First-principles data

Ce<sub>4</sub>N<sub>2</sub>Se<sub>3</sub> in #15 by r²SCAN → D(E<sub>F</sub>) 0.18 per eV per atom
C<sub>16</sub>H<sub>14</sub>O<sub>2</sub> in #18 by r2SCAN+rVV10 → volume per atom 9.1 Å^3/atom